Calculated properties

r2SCAN run on ZnPt3O6 (Cmmm) finished: volume of the conventional unit cell (Z = 2) = 224.2 Å³
optB88-vdW run on Pb4S2SeTe (P2/m) finished: cell volume (8 atoms) = 240.7 Å³